PBEsol, with HSE06's band energies predicts that AgZn₂InTe₄ (I4̄2m) has a percentage of hole resistivity due to acoustic phonon scattering (rounded to the nearest 5%) of 5 %, a momentum relaxation time τ_m for holes of 60 fs, a hole mobility μ_h along the tetragonal, trigonal or hexagonal c axis of 170 cm²/Vs, a hole mobility along the highest-mobility axis (full matrix elements) of 230 cm²/Vs, a magnitude of the thermoelectric power α for hole doping of 10¹⁸ cm⁻³ within that model of 380 μV/K and a hole DOS effective mass from the HSE06 band structure of 0.40 m₀. PBEsol, with HSE06's band energies gives MgAl₂Te₄ (I4̄) a percentage of hole resistivity due to acoustic phonon scattering (rounded to the nearest 5%) of 10 %, a momentum relaxation time τ_m for holes of 23 fs, a hole mobility μ_h along the tetragonal, trigonal or hexagonal c axis of 49 cm²/Vs, a hole mobility along the highest-mobility axis (full matrix elements) of 50 cm²/Vs, a magnitude of the thermoelectric power α for hole doping of 10¹⁸ cm⁻³ within that model of 480 μV/K and a hole DOS effective mass from the HSE06 band structure of 1.46 m₀.